Simulation summary

monoclinic La4Rh (Pm) / r²SCAN / ΔE_f -0.36 eV/atom